Simulation summary

At the DFT-r2SCAN level, Ni8Si2Zn in No. 71 shows a shear elastic modulus of 79.5 GPa, a Young's modulus of elasticity of 211 GPa, a Poisson's ratio σ of 0.33, a ρ of 8.13 g/cm^3, an inverse volume compressibility of 203 GPa and a universal elastic anisotropy index of 0.94.

At the DFT-r2SCAN level, FeZn in No. 123 shows a shear elastic modulus of 55 GPa and a Young's modulus of elasticity of 147 GPa.

At the r²SCAN+rVV10 level, PtVS4 in P1 shows a shear elastic modulus of 23.1 GPa, a Young's modulus of elasticity of 58.7 GPa, a Poisson's ratio σ of 0.27, a ρ of 5.41 g/cm^3, an inverse volume compressibility of 32.9 GPa and a universal elastic anisotropy index of 5.8.

At the DFT-r2SCAN level, SrCu2In5 in Immm shows a shear elastic modulus of 31.1 GPa, a Young's modulus of elasticity of 79.0 GPa, a Poisson's ratio σ of 0.27, a ρ of 7.14 g/cm^3, an inverse volume compressibility of 56.9 GPa and a universal elastic anisotropy index of 0.14.

At the DFT-r2SCAN level, Ga5O14TiY3 in No. 150 shows a shear elastic modulus of 40.6 GPa, a Young's modulus of elasticity of 112 GPa, a Poisson's ratio σ of 0.38, a ρ of 5.34 g/cm^3, an inverse volume compressibility of 154 GPa and a universal elastic anisotropy index of 1.3.

According to DFT-r2SCAN, AlIn2PdRh2Zr3 in No. 38 has a shear elastic modulus of 53.5 GPa, a Young's modulus of elasticity of 142 GPa, a Poisson's ratio σ of 0.33, a ρ of 8.40 g/cm^3, an inverse volume compressibility of 136 GPa and a universal elastic anisotropy index of 1.1.

According to DFT-r2SCAN, NbPtZr2 in No. 40 has a shear elastic modulus of 65.5 GPa, a Young's modulus of elasticity of 173 GPa, a Poisson's ratio σ of 0.32, a ρ of 10.2 g/cm^3, an inverse volume compressibility of 163 GPa and a universal elastic anisotropy index of 0.57.

At the DFT-r2SCAN level, K2Zr(IO3)6 in R-3 shows a shear elastic modulus of 21.4 GPa, a Young's modulus of elasticity of 50.8 GPa, a Poisson's ratio σ of 0.19, a ρ of 4.65 g/cm^3, an inverse volume compressibility of 26.8 GPa and a universal elastic anisotropy index of 0.76.

According to DFT-r2SCAN, NaO6Pt3 in No. 65 has a shear elastic modulus of 72 GPa and a Young's modulus of elasticity of 191 GPa.

At the DFT-r2SCAN level, BaMgO6Pt2 in No. 193 shows a shear elastic modulus of 35 GPa and a Young's modulus of elasticity of 93 GPa.

According to r²SCAN+rVV10, C2H8Cl6CuNZr in No. 14 has a shear elastic modulus of 7.6 GPa, a Young's modulus of elasticity of 19.9 GPa, a Poisson's ratio σ of 0.30, a ρ of 2.46 g/cm^3, an inverse volume compressibility of 16.1 GPa and a universal elastic anisotropy index of 1.2.

At the r²SCAN+rVV10 level, Cd24Hg7RuTe32 in No. 215 shows a shear elastic modulus of 13 GPa and a Young's modulus of elasticity of 37 GPa.

According to DFT-r2SCAN, MnNi4Zn3 in No. 166 has a shear elastic modulus of 67.4 GPa, a Young's modulus of elasticity of 178 GPa, a Poisson's ratio σ of 0.32, a ρ of 8.58 g/cm^3, an inverse volume compressibility of 164 GPa and a universal elastic anisotropy index of 3.4.

According to DFT-r2SCAN, BiS2Tl in No. 166 has a shear elastic modulus of 24 GPa and a Young's modulus of elasticity of 61 GPa.

According to DFT-r2SCAN, ErSbZr in No. 139 has a shear elastic modulus of 43.5 GPa, a Young's modulus of elasticity of 111 GPa, a Poisson's ratio σ of 0.28, a ρ of 8.47 g/cm^3, an inverse volume compressibility of 83.6 GPa and a universal elastic anisotropy index of 0.59.

According to r²SCAN+U, NiO8Sr4Ta in No. 65 has a shear elastic modulus of 55.0 GPa, a Young's modulus of elasticity of 144 GPa, a Poisson's ratio σ of 0.31, a ρ of 6.18 g/cm^3, an inverse volume compressibility of 128 GPa and a universal elastic anisotropy index of 1.3.